Computed values

At the r2SCAN meta-GGA level, ZrInSn2 [P4/mmm] shows an absorption of a small sphere in water (400 to 700 nm) of 13 μm²/μm³ and an absorption of a small sphere in water (700 to 1350 nm) of 3.6 μm²/μm³.
At the r2SCAN meta-GGA level, NbRuRhAu [Pmmm] shows a bulk modulus of 249 GPa.
At the r2SCAN meta-GGA level, an Al_{Zn} center in In2MnZnF6 [Fm-3m] (1 out of 4) (remark: doubtful: the moment doesn't fit the electron count, so bands are partly filled on this k-mesh) shows a net spin moment of the cell of 19.89 μB and a largest spin moment on one atom of 4.420 μB.
According to MS-PBEl, AuAg2In [F222] has a density of states within about 0.4 eV of the Fermi level of 0.287 states/eV per atom.
According to MACE-MPA-0 (machine-learned potential), Ru2PtNi [P4mm] has a lowest optical phonon at the zone centre (negative if imaginary) of 92.47 cm⁻¹.
According to r2SCAN + SOC, L10 FeNi [P4/mmm] has an orbital moments (spins along c, Ni) of 0.039 μB and an orbital moments (spins along a, Ni) of 0.040 μB.
According to r2SCAN meta-GGA, Li(H2SeO3)(HSeO3) [Pc] has a cohesive energy of 3.66 eV per atom.
At the r2SCAN meta-GGA level, YCrMnSi2 [I-4m2] shows a magnetisation of 0.041 T and a spin polarisation at Fermi level of 50 %.
According to r2SCAN meta-GGA, Hf2AgAu3 [P4mm] has a states at the Fermi level per eV per atom of its element (Hf 5d) of 0.60, a states at the Fermi level per eV per atom of its element (Ag 4d) of 0.038 and a states at the Fermi level per eV per atom of its element (Au 5d) of 0.057.
According to r2SCAN meta-GGA, Ti2AuAl3 [R-3m] has a net moment of 0.26 μB per atom.
At the r2SCAN+rVV10 level, a neutral Cu vacancy in Tl2CuVTe4 [Fddd] shows a change of the net moment by a vacancy of 0.00 μB.
At the r2SCAN meta-GGA level, CaScIO6 [P-31c] shows a mean Bader charge (Ca) of 1.69 e, a mean Bader charge (Sc) of 2.12 e, a mean Bader charge (I) of 3.67 e and a mean Bader charge (O) of -1.25 e.
At the r2SCAN meta-GGA level, Sm5Rh4 [Pnma] shows a nearest neighbours (Rh–Rh) of 2.68 Å and a nearest neighbours (Sm–Rh) of 2.75 Å.
At the r2SCAN meta-GGA level, V4ZnInC2 [P-6m2] shows an electrons per atom (filled shells, V 3d) of 3.9, a band centre from the Fermi level (filled shells, V 3d) of -2.46 eV, an electrons per atom (filled shells, Zn 3d) of 9.9, a band centre from the Fermi level (filled shells, Zn 3d) of -6.99 eV, an electrons per atom (filled shells, In 5s) of 1.1 and a band centre from the Fermi level (filled shells, In 5s) of -6.31 eV.
At the r2SCAN+U shifted to the HSE06 gap level, Na2UF6 [Immm] shows an onset of direct absorption at 1 per μm of 4.88 eV, a computed onset above band gap of 1.25 eV, an onset of direct absorption at 10 per μm of 6.90 eV, a direct absorption at 589 nm of 0.00 per μm and an efficiency of an ideal solar cell 0.5 μm thick by direct absorption of 0.0 %.
At the HSE06 hybrid DFT level, MnPt6Ni [P4/mmm] shows a net moment of 0.79 μB per atom.